formula & symmetry & theory & result \\
\hline
rhombohedral Y₂Zn₁₇ & R-3m, #166 & r2SCAN & unit cell volume (hexagonal axes, Z = 3) 880.6 Å³; volume per atom 15.45 Å³ \\
antifluorite potassium monoxide & - & PET-OMAD-S (machine-learned potential) & unit-cell volume (Z = 4) 253.9 Å³ \\
Nb3B2 & P4/mbm & PBEsol & unit cell volume 124.1 Å³; number of formula units Z 2 \\
monoclinic NiPt₄ & C2/m, #12 & r2SCAN & unit cell volume 439.2 Å³; number of atoms in the cell 30 \\
monoclinic Pb₂Nb₂O₃(SeO₃)₄ & C2/c, #15 & r²SCANh & unit cell volume 1439 Å³; number of atoms in the cell 92 \\
Ruddlesden-Popper distrontium titanate & - & MS2 & conventional cell volume 190.0 Å³; number of formula units Z 2 \\
orthorhombic ZrGe₂SiO₈ & Imm2, #44 & SevenNet-l3i5+D3(BJ) (machine-learned potential) & cell volume 481.0 Å³; number of atoms in the cell 48; volume per atom 10.02 Å³ \\
orthorhombic TiNbSi₄ & Amm2, #38 & MACE-MPA-0 (machine-learned potential) & unit-cell volume (12 atoms) 175.3 Å³; volume per atom 14.61 Å³ \\
VNbSiN & R3m & PET-OMat-S (machine-learned potential) & unit-cell volume (hexagonal axes, Z = 3) 153.9 Å³ \\
tetragonal MoNi₂Al & P4/mmm, #123 & BLYP & unit cell volume 52.45 Å³; number of atoms in the cell 4; volume per atom 13.11 Å³ \\
triclinic Rb₄B₄Se₉S₃ & P1, #1 & LDA & cell volume V 483.9 Å³; number of formula units Z 1 \\
orthorhombic KAlP₂ & C222₁, #20 & HSE06 & unit cell volume (16 atoms) 395.4 Å³ \\
wolframite indium orthoniobate & - & revPBE+D3 & cell volume V 146.9 Å³; number of atoms in the cell 12 \\
orthorhombic Pd₂Pt₄Ge₃ & Amm2, #38 & LDA & volume of the unit cell 264.5 Å³; number of atoms in the cell 18 \\
monoclinic scandium oxide fluoride & P2₁/c, #14 & r2SCAN & cell volume 137.2 Å³; number of formula units Z 4 \\
rhombohedral Pb₅Hf₃Ti₂O₁₅ & R3m, #160 & PBEsol & unit cell volume (hexagonal axes) 1006 Å³; number of formula units Z 3; volume per atom 13.41 Å³ \\